Computed values

Mn2TeO6 (R3, No. 146)
functional: r2SCAN+U
volume of the unit cell (hexagonal axes): 325.6 Å³
number of atoms in the cell: 27

Hf3Be4H (Imm2, No. 44)
functional: DFT-r2SCAN
volume of the conventional unit cell: 204.6 Å³
number of atoms in the cell: 16
volume per atom: 12.79 Å³

15R-silicon carbide
functional: DFT-PBEsol
cell volume (hexagonal axes): 310.5 Å³
number of atoms in the cell: 30

BeCdHgTe3 (Cm, No. 8)
functional: PET-OMAD-S+D3(BJ) (machine-learned potential)
volume of the unit cell: 342.6 Å³
number of atoms in the cell: 12
volume per atom: 28.55 Å³

γ′-Fe2Ni2N
functional: DFT-r2SCAN
volume of the unit cell (Z = 1): 52.70 Å³

Bi2VSbO8 (I-4, No. 82)
functional: DFT-PBEsol
conventional cell volume: 314.1 Å³
number of atoms in the cell: 24

RuPt (Pm-3m, No. 221)
functional: PET-MAD-S 1.6 (machine-learned potential)
cell volume V: 29.26 Å³
number of atoms in the cell: 2

tungsten (W) (Fm-3m, No. 225)
functional: SevenNet-0 (machine-learned potential)
unit-cell volume: 66.13 Å³
number of atoms in the cell: 4